[DFT (r2SCAN)] MgCaRh2Ge2 (P4mm, tetragonal): conventional cell volume (Z = 1) = 112.8 Å³
[r2SCAN+rVV10] Ba6BiAs2P (P21/c): unit-cell volume (Z = 2) = 857.8 Å³
[DFT (PBEsol)] CsNbCl3 (P6_3/mmc, hexagonal): cell volume (10 atoms) = 265.1 Å³
[r2SCAN+rVV10] PbHgO2 (Pnma): unit-cell volume (Z = 4) = 293.4 Å³
[PET-OMat-S (machine-learned potential)] YLu2Sc3Pd6 (Immm, orthorhombic): conventional cell volume (Z = 2) = 469.0 Å³, volume per atom = 19.54 Å³
[DFT (r2SCAN)] Rb6SeI (Amm2): unit-cell volume = 960.5 Å³, number of atoms in the cell = 16, volume per atom = 60.03 Å³
[SevenNet-0 (machine-learned potential)] Sb5GaN4As2 (P31m, trigonal): volume of the conventional unit cell (12 atoms) = 258.3 Å³
[SevenNet-0+D3(BJ) (machine-learned potential)] RbH2I (Pmmn, orthorhombic) (remark: doubtful: it relaxed to a cell whose proportions differ from the given one's by over 8%): volume of the unit cell = 208.2 Å³, number of atoms in the cell = 8
[DFT (r2SCAN)] ZrBe2 (P6/mmm, hexagonal): unit cell volume = 40.95 Å³, number of formula units Z = 1, volume per atom = 13.65 Å³
[PET-MAD-S 1.6 (machine-learned potential)] Fr4NaAg3S4 (C2/m, monoclinic): volume of the conventional unit cell = 870.9 Å³, number of atoms in the cell = 24
[MACE-MPA-0 (machine-learned potential)] WNbCN (R3m, rhombohedral): unit cell volume (hexagonal axes) = 129.4 Å³, number of formula units Z = 3, volume per atom = 10.78 Å³
[DFT (LDA)] alpha-pentatantalum trisilicide: unit cell volume = 489.9 Å³, number of formula units Z = 4, volume per atom = 15.31 Å³